First-principles data

Task: estimate the G0W0@r2SCAN (with r2SCAN's spin-orbit coupling added) result for ordered CdTe₀.₅Se₀.₅ (P4̄m2).
Answer: calculated excess of the least direct gap over the band gap by G0W0 with spin-orbit coupling 0.00 eV